Crystal; Space group; Method; Result
TaWO5; C2/c; r2SCAN; "conventional cell volume (28 atoms) 338.3 Å³; volume per atom 12.08 Å³"
antifluorite Rb2Se; -; r²SCANh; volume of the unit cell (12 atoms) 520.6 Å³
TiRhSn; Cm; r2SCAN; "unit cell volume 222.0 Å³; number of formula units Z 4; volume per atom 18.50 Å³"
SnHfS2Se2; P2/m; PBE+D3(BJ); unit cell volume (6 atoms) 141.9 Å³
Mg5ZnO6; P-4m2; optPBE-vdW; "cell volume V 178.9 Å³; number of atoms in the cell 12"
MgTa2N4; Cmcm; r2SCAN; "unit cell volume 310.8 Å³; number of atoms in the cell 28; volume per atom 11.10 Å³"
NaW2S4; P2/m; PBE; "unit cell volume 137.1 Å³; number of formula units Z 1; volume per atom 19.58 Å³"
Li2MgGe; F-43m; PBEsol0; "unit cell volume 256.9 Å³; number of atoms in the cell 16; volume per atom 16.05 Å³"
W3GeSi2; P4/mmm; PBEsol; "volume of the unit cell (6 atoms) 85.62 Å³; volume per atom 14.27 Å³"
BaPtWO6; P312; PET-OMAD-S (machine-learned potential); cell volume V (Z = 1) 137.0 Å³
LaCeCu2Sn2; P-6m2; PBEsol; "unit-cell volume 277.3 Å³; number of atoms in the cell 12"
TaPd3Si5; Imm2; PBEsol; "volume of the unit cell 294.4 Å³; number of formula units Z 2"